Computed values

1. CaIn2 [P63/mmc]: r²SCAN interband ε2 (3 eV) 15, interband ε2 (5 eV) 3.5
2. Ni$_{2}$MnV$_{3}$(PO$_{4}$)$_{6}$ [P1, no. 1]: r2SCAN+U effective density of valence states at 300 K 5.5e+20 per cm³, distance to the next valence band of its spin 0.11 eV, distance to the valence top of the other spin 1.69 eV
3. tungsten trioxide [Pnma, no. 62], holes in the valence band: HSE06 with spin–orbit coupling Seebeck coefficient at 900 K (doping 1e+18 per cm³) 898 μV/K, Seebeck coefficient at 900 K (doping 1e+19 per cm³) 700 μV/K, Seebeck coefficient at 900 K (doping 1e+20 per cm³) 501 μV/K, Seebeck coefficient at 900 K (doping 1e+21 per cm³) 303 μV/K
4. Heusler Cu$_{2}$ZrIn: r²SCAN highest mode slope 3.0 cm-1/GPa, highest mode Gruneisen parameter 2.04, least Gruneisen parameter of modes from 50 cm-1 2.0, bulk modulus 130 GPa